Formula & Space group & Theory & Result \\
\hline
HfTi3N4 & Pm-3m, No. 221 & GGA-PBEsol & unit cell volume 79.39 Å³; number of atoms in the cell 8 \\
Mg2SiO4 (magnesium orthosilicate) & Cmc2_1, No. 36 & PET-MAD-S 1.6 (machine-learned potential) & unit cell volume (Z = 4) 242.7 Å³; volume per atom 8.667 Å³ \\
HoPdGa2 & Cmcm & r²SCAN & unit cell volume 288.6 Å³; number of atoms in the cell 16 \\
Ca4Li5Al3 & P2/m, No. 10 & r2SCAN+D3(BJ) & unit cell volume (Z = 1) 281.0 Å³ \\